Simulation summary

compound; symmetry; functional; result; measured
Li₂ScPuS₄; P2/m, #10; HSE06 hybrid DFT; calculated least direct gap 1.47 eV; -
Na3GdMn3O3(AsO4)3; P63/m; HSE06 hybrid DFT; calculated least direct gap 3.14 eV; -
CaBi₂O₅; Pbca, #61; HSE06 hybrid DFT; calculated least direct gap 1.67 eV; -
In₂CrF₆; P-1, #2; HSE06 hybrid DFT; calculated least direct gap 2.68 eV; -
BaPbCd₂F₈; I-4m2, #119; HSE06 hybrid DFT; "calculated least direct gap 5.95 eV; calculated band gap with spin-orbit coupling 5.24 eV; calculated least direct gap with spin-orbit coupling 5.83 eV"; -
Sc₂PaMoO₈; Cmmm, #65; r2SCAN meta-GGA; "calculated least direct gap 0.81 eV; calculated band gap with spin-orbit coupling 0.78 eV"; -
Aurivillius-phase SrBi₂Ta₂O₉; Cmc2₁, #36; HSE06 hybrid DFT; "calculated least direct gap 3.78 eV; calculated band gap with spin-orbit coupling 3.77 eV; calculated least direct gap with spin-orbit coupling 3.82 eV"; band gap 3.94 eV (photoconductivity)
Sr12Al14O33; I-4; r2SCAN meta-GGA; calculated least direct gap 1.94 eV; -
PbGa₂O₅; Cmcm, #63; HSE06 hybrid DFT; "calculated least direct gap 2.44 eV; calculated band gap with spin-orbit coupling 2.20 eV; calculated least direct gap with spin-orbit coupling 2.45 eV"; -
Na2SrHgSb2; Pmc21; HSE06 hybrid DFT; "calculated least direct gap 0.27 eV; calculated band gap with spin-orbit coupling 0.09 eV; calculated least direct gap with spin-orbit coupling 0.09 eV"; -
CaLaCrVO6; Pc; HSE06 hybrid DFT; calculated least direct gap 2.79 eV; -
Cs₂CaYbSb₂; P-4m2, #115; HSE06 hybrid DFT; "calculated least direct gap 2.03 eV; calculated band gap with spin-orbit coupling 1.43 eV; calculated least direct gap with spin-orbit coupling 1.45 eV"; -
NiInTeO₆; P4₂nm, #102; r2SCAN+U; "calculated least direct gap 0.43 eV; calculated band gap with spin-orbit coupling 0.28 eV"; -
CePuCl₅; P2₁/m, #11; r2SCAN+rVV10; calculated least direct gap 0.07 eV; -
Li₄GeRuO₆; C2, #5; HSE06 hybrid DFT; calculated least direct gap 1.78 eV; -
CuWO₃F₂; P2₁/m, #11; r2SCAN meta-GGA; "calculated least direct gap 1.92 eV; calculated band gap with spin-orbit coupling 1.89 eV"; -